DFT results

Crystal	Symmetry	Case	Functional	σ_shear [GPa]
InSbF6	C2/m	+2.25% shear deformation between [100] and [010]	r2SCAN meta-GGA	0.139